Crystal & Symmetry & Functional & Lowest ω_opt(Γ) (< 0 if imaginary) [cm^-1] \\
\hline
Pb2SiGe2 & Cm & PBEsol & 10.27 \\